Fm-3m Ir(111) on P63/mmc Hf(0001) / r2SCAN+rVV10 / ideal work of separation (W_sep) 6.26 J/m² / shortest nearest-neighbour distance across the interface 2.53 angstrom / contact potential across the interface 0.97 eV
monoclinic HgC4N2H4Br2 [C2/m] / HSE06 (remark: doubtful: this method may have relaxed the cell to another structure than the given one) / calculated minimum direct energy gap 4.063 eV